Simulation summary

Compound, Space group, Theory, Result
Sr3SnO4, I-43m, r²SCAN, ρ_calc 5.37 g/cm³; ΔE vs. competing phases 56 meV per atom; E_coh 5.09 eV/atom
La2RhIr3P4, P-4m2, r²SCAN, Ir–P nearest-neighbor distance 2.36 Å; Rh–P nearest-neighbor distance 2.48 Å; La–P nearest-neighbor distance 3.14 Å